According to PET-MAD-S 1.6 (machine-learned potential), SrCdF4 in No. 129 has a volume of the conventional unit cell (12 atoms) of 173.8 Å³ and a volume per atom of 14.49 Å³.
At the r2SCANh level, Ba6SrCuSn8O24 in No. 63 shows a volume of the conventional unit cell of 2216 Å³, a number of atoms in the cell of 160 and a volume per atom of 13.85 Å³.